DFT results

K1 O2 Pr1 in No. 166 was studied in hybrid DFT (HSE06) (remark: 4f levels left out), where its calculated least direct gap equals 5.11 eV.
C18H18N2O8 in No. 2 was studied in r2SCAN with spin–orbit coupling, where its valence spin splitting equals 0.00 meV, its valence spin splitting coefficient α equals 0.00 eV Å, its conduction spin splitting equals 0.00 meV and its conduction spin splitting coefficient α equals 0.00 eV Å.
Holes in cristobalite-type BAsO4 was studied in HSE06 with spin–orbit coupling, where its Seebeck coefficient at 600 K (doping 1e+18 per cm³) equals 848 μV/K, its Seebeck coefficient at 600 K (doping 1e+19 per cm³) equals 650 μV/K, its Seebeck coefficient at 600 K (doping 1e+20 per cm³) equals 452 μV/K and its Seebeck coefficient at 600 K (doping 1e+21 per cm³) equals 258 μV/K.
Within DFT (r2SCAN), Al1 O8 Sr4 Ta1 in No. 65 (at 600 kelvin) is found to have a median free path (heat carriers) of 15 nm, a median speed (heat carriers) of 3.2 km/s and a median lifetime (heat carriers) of 4.7 ps.